Computed values

Q: What does r²SCAN give for ZnIn2Se4 [P-42m] (-2% biaxial strain in the (001) plane)?
A: The strain energy Es is 3.866 meV/atom and the average in-plane stress (σxx + σyy)/2 (tensile > 0) is -1.160 GPa.

Q: What does Stillinger-Weber (force field) give for Cd2HgZnTe4 [P3m1, #156] (+6.75% shear strain between [0001] and [11-20])?
A: The strain energy Es is 7.426 meV/atom and the σ_shear is 1.103 GPa.

Task: estimate the GGA-PBEsol result for Pb7S5Se2 [C2/m, #12] (-1.5% biaxial strain in the (001) plane).
Answer: strain energy Es 3.663 meV/atom and average in-plane stress (σxx + σyy)/2 (tensile > 0) -1.502 GPa

Q: What does GGA-PBEsol give for Mg2AgF5 [Cmcm, #63] (+2% biaxial strain in the (001) plane)?
A: The strain energy Es is 3.941 meV/atom and the average in-plane stress (σxx + σyy)/2 (tensile > 0) is 2.487 GPa.

Task: estimate the rVV10 result for C8H10N2O6 [P1, #1] (-1.2% uniaxial strain along [100]).
Answer: strain energy Es -0.053 meV/atom and uniaxial stress σ (positive in tension) -0.222 GPa

Q: What does r²SCAN+D3(BJ)-ATM give for ZnMoO4 [P2/c] (+3% uniaxial strain along [001])?
A: The strain energy Es is 5.948 meV/atom and the uniaxial stress σ (positive in tension) is 5.895 GPa.

Task: estimate the r²SCAN result for Ca2SnTe3 [Immm, #71] (-2% uniaxial strain along [010]).
Answer: strain energy Es 4.418 meV/atom and uniaxial stress σ (positive in tension) -2.248 GPa

Q: What does PET-MAD-S 1.6 (machine-learned potential) give for WMo2 [P-1, #2] (-1.5% biaxial strain in the (010) plane)?
A: The strain energy Es is 8.506 meV/atom and the average in-plane stress (σxx + σyy)/2 (tensile > 0) is -5.726 GPa.

Task: estimate the GGA-PBEsol result for MgY4Se7 [Cm] (+2% uniaxial strain along [010]).
Answer: strain energy Es 3.217 meV/atom and uniaxial stress σ (positive in tension) 2.102 GPa

Task: estimate the CHGNet 0.3.0 (machine-learned potential) result for AgCuHgGeSe4 [Ama2, #40] (+1.2% uniaxial strain along [100]).
Answer: strain energy Es 0.190 meV/atom and uniaxial stress σ (positive in tension) 0.174 GPa

Task: estimate the GGA-PBEsol result for monoclinic Ag2CO3 (-0.75% uniaxial strain along [100]).
Answer: strain energy Es 0.161 meV/atom and uniaxial stress σ (positive in tension) -0.299 GPa

Task: estimate the DFT-LDA result for In4GaAsSb4 [Imm2, #44] (+1.2% biaxial strain in the (001) plane).
Answer: strain energy Es 1.886 meV/atom and average in-plane stress (σxx + σyy)/2 (tensile > 0) 0.793 GPa